Calculated properties

Compound	Space group	Functional	Result
RbMnF4	P21/c	r2SCAN+U shifted to the HSE06 gap	refractive index at long wavelengths 1.55; electronic permittivity 2.40; refractive index at 589 nm 1.57; birefringence at long wavelengths 0.028; birefringence at 589 nm 0.023; Abbe number 25
cadmium gallium chloride (CdGa2Cl4)	Pbam	r2SCAN+rVV10 shifted to the HSE06 gap	refractive index at long wavelengths 2.04; electronic permittivity 4.18; refractive index at 589 nm 2.13; birefringence at long wavelengths 0.043; birefringence at 589 nm 0.054; Abbe number 16
La6RhGe2S14	P1	r2SCAN shifted to the HSE06 gap	refractive index at long wavelengths 2.56; electronic permittivity 6.54; refractive index at 589 nm 2.75; birefringence at long wavelengths 0.046; birefringence at 589 nm 0.108; onset of direct absorption at 1 per μm 2.37 eV
SrNi2V2O8·2H2O	C2/m	r2SCAN+U shifted to the HSE06 gap	refractive index at long wavelengths 1.97; electronic permittivity 3.87; refractive index at 589 nm 2.02; birefringence at long wavelengths 0.069; birefringence at 589 nm 0.073; Abbe number 26
C16H15ClN2OS	P-1	r2SCAN+rVV10 shifted to the HSE06 gap	refractive index at long wavelengths 1.81; electronic permittivity 3.27; refractive index at 589 nm 1.87; birefringence at long wavelengths 0.261; birefringence at 589 nm 0.295; Abbe number 18
Li2Ge2O5	Ccc2	r2SCAN shifted to the HSE06 gap	refractive index at long wavelengths 1.63; electronic permittivity 2.66; refractive index at 589 nm 1.65; birefringence at long wavelengths 0.008; birefringence at 589 nm 0.009; Abbe number 50
RbBi2(SeO3)F5	P21/c	r2SCAN shifted to the HSE06 gap	refractive index at long wavelengths 1.86; electronic permittivity 3.45; refractive index at 589 nm 1.90; birefringence at long wavelengths 0.071; birefringence at 589 nm 0.075; Abbe number 31
potassium lutetium phosphide (K3LuP2)	Ibam	r2SCAN+rVV10 shifted to the HSE06 gap	refractive index at long wavelengths 2.27; electronic permittivity 5.16; refractive index at 589 nm 2.56; birefringence at long wavelengths 0.120; birefringence at 589 nm 0.172; onset of direct absorption at 1 per μm 2.64 eV